First-principles data

* Al7BiAg16B8Se32 (P-4, #81): r²SCANh total magnetic moment 0.00 μB per formula unit
* Mn3WO6 (R-3): rSCAN (remark: not the ground state) net magnetic moment 15.0 μB per formula unit